SrCaTi2O6 (I-42m); mBEEF; unit cell volume (20 atoms): 233.3 Å³
monoclinic Ca1 Ir1 S6 Sr2 (P21/c); r2SCAN+rVV10; unit cell volume: 445.9 Å³; number of atoms in the cell: 20
CuPt-ordered InAlP2 (R3m); DFT-PBEsol; unit cell volume (hexagonal axes): 273.7 Å³; number of formula units Z: 3
cubic Al1 Fe1 Ni1 Ti1 (F-43m); WC; unit cell volume: 194.1 Å³; number of formula units Z: 4; volume per atom: 12.13 Å³
wurtzite CdSe (P63mc); PW91; unit cell volume (Z = 2): 117.9 Å³
hexagonal Co1 Pd5 (P-62m); DFT-r2SCAN (remark: doubtful: the run may have ended in a false, metastable or unconverged electronic or spin state); unit cell volume (6 atoms): 86.98 Å³
orthorhombic Au2 Bi1 Sn1 (Amm2); DFT-PBEsol; unit cell volume: 191.5 Å³; number of atoms in the cell: 8
Cu3AlGa2S6 (C2/m); DFT-r2SCAN; unit cell volume: 456.1 Å³; number of formula units Z: 2
Nb2TiSnS8 (P-1); r2SCAN+D3(BJ); unit cell volume: 248.8 Å³; number of atoms in the cell: 12
monoclinic Br2 Hf1 I4 Li2 (C2/m); DFT-r2SCAN; unit cell volume: 673.6 Å³; number of atoms in the cell: 18
rhombohedral Br8 Ca3 Cd1 (R-3m); r2SCAN+rVV10; unit cell volume (hexagonal axes): 1123 Å³; number of atoms in the cell: 36
monoclinic Ca1 Ge1 O5 Ti1 (C2/c); DFT-r2SCAN; unit cell volume (32 atoms): 386.9 Å³
tetragonal Hf3 N4 Ti1 (P4/mmm); DFT-PBEsol; unit cell volume: 87.77 Å³; number of formula units Z: 1
BaRu4As12 skutterudite; DFT-r2SCAN; unit cell volume (34 atoms): 632.7 Å³
orthorhombic Ca3 Fe1 O8 Pt1 Sr1 (Amm2); CHGNet 0.3.0 (machine-learned potential); unit cell volume: 371.0 Å³; number of formula units Z: 2
orthorhombic As2 Co6 Mg1 P2 (Amm2); DFT-r2SCAN; unit cell volume (22 atoms): 263.8 Å³
monoclinic Ge1 H3 Rb1 (P21/m); DFT (LDA); unit cell volume (Z = 2): 164.7 Å³
trigonal Ge2 Sn1 (P3m1); DFT-PBE; unit cell volume (6 atoms): 168.0 Å³
RuIr2Si2 (P-3m1); DFT-r2SCAN; unit cell volume: 69.92 Å³; number of atoms in the cell: 5
monoclinic Cu2 H4 K1 Rb1 (P2/c); DFT-r2SCAN; unit cell volume: 265.6 Å³; number of formula units Z: 2
CoZn3Te4 (P-42m); DFT-r2SCAN; unit cell volume (Z = 1): 224.7 Å³; volume per atom: 28.08 Å³
cubic Mo1 Sc1 (Fd-3m); DFT-r2SCAN; unit cell volume (16 atoms): 290.4 Å³; volume per atom: 18.15 Å³
B3GaN4 (P3m1); HISS; unit cell volume: 56.16 Å³; number of formula units Z: 1
tetragonal P2 Zn1 (I4122); PBE+D3; unit cell volume (12 atoms): 223.6 Å³
orthorhombic Ga1 Hf2 Zn2 (Cmmm); PET-MAD-S 1.6 (machine-learned potential); unit cell volume: 168.9 Å³; number of formula units Z: 2; volume per atom: 16.89 Å³
rhombohedral O3 Ru2 (R-3c); r2SCAN+D3(BJ)-ATM; unit cell volume (hexagonal axes, Z = 6): 312.2 Å³
CsZnF4 (C2/c); DFT-r2SCAN; unit cell volume: 392.2 Å³; number of atoms in the cell: 24; volume per atom: 16.34 Å³
La2MnO6 (C2/c); r2SCAN+U; unit cell volume (Z = 4): 511.6 Å³; volume per atom: 14.21 Å³
tetragonal Ga5 Ru1 U1 (P4/mmm); DFT-r2SCAN (remark: not the ground state; doubtful); unit cell volume (Z = 1): 126.7 Å³
hexagonal Rb1 S2 Y1 (P63/mmc); SOGGA; unit cell volume: 209.0 Å³; number of atoms in the cell: 8
tetragonal Bi1 Ga1 Hf2 Ni2 (I-42d); DFT-r2SCAN; unit cell volume: 436.6 Å³; number of atoms in the cell: 24
cubic Mn1 Ti1 V1 W1 (F-43m); MACE-MPA-0 (machine-learned potential); unit cell volume (16 atoms): 224.9 Å³